r2SCAN run on CrMnFeGa (F-43m) finished: interband ε_2 at 3 eV = 19, interband ε_2 at 5 eV = 7.8
r2SCAN+DMFT at 600 K with a fixed double counting run on TiV2C3 (Immm) finished: spectral weight on magnetic ions normalised to the total at the poorer edge of the DMFT energy gap, assigned 0 if there is no gap or a broad band sets it = 0.00 %
r2SCAN run on yttrium silver tungsten oxide (YAgW2O8) (C2/m) finished: r.m.s. amplitude of vibration of silver parallel to the a axis at 298 K = 0.129 Å, √⟨u_b²⟩ of Ag at 298 K = 0.245 Å, u_rms of Ag along c at 298 K = 0.121 Å, r.m.s. amplitude of vibration of yttrium parallel to the a axis at 298 K = 0.070 Å, √⟨u_b²⟩ of Y at 298 K = 0.076 Å, u_rms of Y along c at 298 K = 0.076 Å
ωB97X run on rubidium calcium chloride (RbCa2Cl5) (Immm), at p = 6 GPa finished: computed VBM–CBM gap = 11.3 eV
r2SCAN run on intermetallic PtAgRu6 (P4/mmm) finished: formation enthalpy = 0.3 eV atom⁻¹
r2SCAN run on manganese iron zinc carbide (Mn2FeZnC) (P4/mmm) finished: DOS at E_F = 0.36 per eV per atom
HSE06 run on Be2Ge2AsP3 (C2), (001) surface, top layer a half layer of As, then Be, from the bulk band edges finished: surface ionization energy = 5.0 eV
r2SCAN+rVV10 run on La7GeBi2N2 (I4/mmm) finished: interband ε_2 at 3 eV = 11, interband ε_2 at 5 eV = 8.6
r2SCAN+rVV10 run on Cs2SnI6 (Fm-3m), (331) surface, ending in CsI3 over Sn finished: γ_surf = 0.3 J/m²
r2SCAN+rVV10 run on Pmn21 Ag3PSe4(010) on Fd-3m Ge(111) finished: separation work = 0.995 J/m², closest atomic contact across the interface = 2.34 Å, interface dipole barrier = 0.404 eV
r2SCAN run on intermetallic Ru2CoAl2 (I4/mmm) finished: atomic volume = 13 Å³/atom
r2SCAN+rVV10 run on melt-quenched amorphous In0.66Sn0.23Zr0.11O1.67 (remark: a learned potential made the glass) finished: electronic contribution to the dielectric constant = 4.40, static permittivity ε_s = 17.7